First-principles data

r2SCAN gives amorphous Co66Ta17B11Ga6 (remark: a learned potential made the glass) a harmonic heat capacity (100 K) of 0.175 J/(g K), a harmonic heat capacity (150 K) of 0.234 J/(g K), a harmonic heat capacity (200 K) of 0.267 J/(g K), a harmonic heat capacity (250 K) of 0.286 J/(g K), a harmonic heat capacity (300 K) of 0.298 J/(g K) and a harmonic heat capacity (400 K) of 0.312 J/(g K).
r2SCAN+rVV10 predicts that Al0.54La0.46OxNy glass (N/(N+O) = 0.05) (remark: a learned potential made the glass) has a harmonic heat capacity (100 K) of 0.190 J/(g K), a harmonic heat capacity (150 K) of 0.279 J/(g K), a harmonic heat capacity (200 K) of 0.350 J/(g K), a harmonic heat capacity (250 K) of 0.404 J/(g K), a harmonic heat capacity (300 K) of 0.444 J/(g K) and a harmonic heat capacity (400 K) of 0.499 J/(g K).
r2SCAN predicts that glassy Co0.8P0.2 (remark: a learned potential made the glass) has a harmonic heat capacity (100 K) of 0.233 J/(g K), a harmonic heat capacity (150 K) of 0.323 J/(g K), a harmonic heat capacity (200 K) of 0.373 J/(g K), a harmonic heat capacity (250 K) of 0.402 J/(g K), a harmonic heat capacity (300 K) of 0.420 J/(g K) and a harmonic heat capacity (400 K) of 0.440 J/(g K).
r2SCAN+rVV10 predicts that amorphous Ge23Te44Se33 (remark: a learned potential made the glass) has a harmonic heat capacity (500 K) of 0.248 J/(g K) and a harmonic heat capacity (600 K) of 0.249 J/(g K).